Simulation summary

r2SCAN gives monoclinic In9B (space group P2_1/m, monoclinic) a cell volume of 984.4 Å³ and a number of formula units Z of 4.
r2SCAN gives tetragonal ZrNb3Fe8 (space group I-42d, tetragonal) a cell volume of 671.0 Å³ and a number of atoms in the cell of 48.
PET-OMAD-S (machine-learned potential) predicts that tetragonal TiCd (space group P4/nmm, tetragonal) has a cell volume of 72.69 Å³, a number of atoms in the cell of 4 and a volume per atom of 18.17 Å³.
r2SCAN predicts that rhombohedral Nd3Pt2Al7 (space group R-3m, rhombohedral) has a cell volume (hexagonal axes, 36 atoms) of 711.7 Å³.
r2SCAN+rVV10 predicts that hexagonal NaAs4O6Br (space group P6/mmm, hexagonal) has a cell volume (12 atoms) of 205.3 Å³.
LDA gives monoclinic Ba2Fe2Rh2SbAs3 (space group C2, monoclinic) a cell volume (20 atoms) of 407.4 Å³ and a volume per atom of 20.37 Å³.
r2SCAN+rVV10 gives orthorhombic SrCu2GeSe4 (space group Ama2, orthorhombic) a cell volume (Z = 4) of 749.8 Å³.
r2SCAN gives W4Co8Ni3Pt (space group I4/mmm) a cell volume (32 atoms) of 375.8 Å³ and a volume per atom of 11.74 Å³.